## TlTa(PO4)2 in P-3m1, #164
r2SCAN results
basal-plane hole effective mass: 7.7 m_0
m_h* (∥ c): 2.7 m_0

## (I2)(AsF6) in C2/m, #12
r2SCAN+rVV10 results
effective mass of holes at 6° to the c-axis: 1.1 m_0
m_h at 6° to the (100) plane normal: 2.5 m_0
m_h* along b: 3.6 m_0

## LiCrGe2O6 in C2/c, #15
r2SCAN+U results
m_h* along b: 3.7 m_0
effective mass of holes at 2° to the c-axis: 11 m_0
m_h at 2° to the (100) plane normal: 35 m_0

## Sc2TiO5 in Cmc2_1, #36
r2SCAN results
m_h* (∥ c): 0.76 m_0
m_h* along b: 4.8 m_0
hole mass along the a-axis: 5.4 m_0

## C13H13Cl2NO in P2_1, #4
r2SCAN+rVV10 results
m_h* along b: 7.1 m_0
effective mass of holes at 2° to the c-axis: 14 m_0

## ZnMnWO6 in P4_2nm, #102
r2SCAN+U results
basal-plane hole effective mass: 1.9 m_0
m_h* (∥ c): 2.4 m_0

## C18H14ClNO3 in P2_1, #4
r2SCAN+rVV10 results
hole mass along the a-axis: 3.1 m_0
m_h* along b: 6.1 m_0

## Ca2CdSnCl8 in P2/m, #10
r2SCAN+rVV10 results
m*_h (4° off [101]): 0.72 m_0
m_h* along b: 1.3 m_0
m*_h (6° off [10−1]): 7.7 m_0